{"compound": "Lu1 Tl3", "space_group": "Pm-3m", "method": "r2SCAN", "energy above the convex hull [meV per atom]": 11, "cohesive energy of the solid [eV/atom]": 2.81, "density of states at the Fermi energy [per eV per atom]": 0.48, "γ_band [mJ/(mol K²)]": 4.56, "ρ [g cm⁻³]": 12.67, "DFT+SOC formation energy [eV/atom]": -0.204}
{"compound": "Ba2Ag3Zn2", "space_group": "C2/m", "method": "r2SCAN", "energy above the convex hull [meV per atom]": 112, "cohesive energy of the solid [eV/atom]": 2.40, "density of states at the Fermi energy [per eV per atom]": 0.65, "γ_band [mJ/(mol K²)]": 10.78, "ρ [g cm⁻³]": 6.48}